First-principles data

compound  symmetry  functional  remark  result
Fe$_6$PtPdMn$_2$  P4mm  HSE06 hybrid DFT  doubtful  volume of the unit cell (Z = 1) 139.7 Å³
spinel CaIn$_2$S$_4$  -  SevenNet-0+D3(BJ) (machine-learned potential)  -  volume of the unit cell 1381 Å³; number of formula units Z 8
V$_4$W$_4$Sn  Imm2  PET-OMAD-S (machine-learned potential)  -  volume of the unit cell 269.7 Å³; number of atoms in the cell 18
Al$_3$BN$_3$P  P3m1  DFT (PBEsol)  -  volume of the unit cell 87.48 Å³; number of formula units Z 1
Ti$_6$TaSnO  Pmn2$_1$  r2SCAN meta-GGA  -  volume of the unit cell 287.5 Å³; number of formula units Z 2
Mg4In5Al  P4/mmm  r2SCAN meta-GGA  -  volume of the unit cell 223.9 Å³; number of formula units Z 1
TaInSe$_2$  P$\bar{6}$m2  SCAN+rVV10  -  volume of the unit cell (4 atoms) 93.14 Å³; volume per atom 23.28 Å³
Cs$_2$In$_3$Br$_9$  P$\bar{3}$m1  r2SCAN meta-GGA  -  volume of the unit cell (14 atoms) 485.8 Å³
Pb$_2$Nb$_2$O$_3$(SeO$_3$)$_4$  C2/c  r²SCAN0  -  volume of the unit cell (Z = 4) 1425 Å³; volume per atom 15.49 Å³
ScNb3O6  P-62m  r2SCAN meta-GGA  -  volume of the unit cell 120.0 Å³; number of formula units Z 1; volume per atom 12.00 Å³
TiNbCu4Al2  Pmm2  PET-OMat-S (machine-learned potential)  -  volume of the unit cell (8 atoms) 113.5 Å³; volume per atom 14.19 Å³
Cu2HgSiSeSTe2  Cm  HSE06 hybrid DFT  -  volume of the unit cell 396.6 Å³; number of atoms in the cell 16
mitrofanovite Pt$_3$Te$_4$  -  MACE-MPA-0 (machine-learned potential)  -  volume of the unit cell (hexagonal axes, 21 atoms) 528.1 Å³
PaNi  I213  r2SCAN meta-GGA  -  volume of the unit cell (Z = 8) 277.1 Å³
V$_2$O$_5$  C2  r2SCAN meta-GGA  -  volume of the unit cell (Z = 6) 542.2 Å³
C49 ZrSi$_2$  -  r2SCAN meta-GGA  -  volume of the unit cell 201.0 Å³; number of atoms in the cell 12; volume per atom 16.75 Å³
Mg$_2$ZnCdO$_4$  I$\bar{4}$  HSE06 hybrid DFT  -  volume of the unit cell 205.4 Å³; number of formula units Z 2; volume per atom 12.84 Å³
Sr₃AsIBr₂  P4/mmm  DFT (PBEsol)  -  volume of the unit cell (7 atoms) 247.2 Å³; volume per atom 35.31 Å³
Cu5MgO8  I-4m2  r²SCAN+U  -  volume of the unit cell 282.0 Å³; number of formula units Z 2
Ga8P4As3Sb  P3m1  r2SCAN meta-GGA  -  volume of the unit cell 354.9 Å³; number of formula units Z 1; volume per atom 22.18 Å³
Pt$_2$Cu$_2$Ge  R$\bar{3}$m  r2SCAN meta-GGA  -  volume of the unit cell (hexagonal axes) 205.8 Å³; number of formula units Z 3; volume per atom 13.72 Å³
Li$_3$VO$_4$  I$\bar{4}$3m  r2SCAN meta-GGA  -  volume of the unit cell (Z = 8) 533.4 Å³; volume per atom 8.335 Å³
Y3Rh2CuIn3  P-62m  r2SCAN meta-GGA  -  volume of the unit cell 188.5 Å³; number of atoms in the cell 9
K2PdSb2  Cmcm  r²SCAN+rVV10  -  volume of the unit cell 608.4 Å³; number of atoms in the cell 20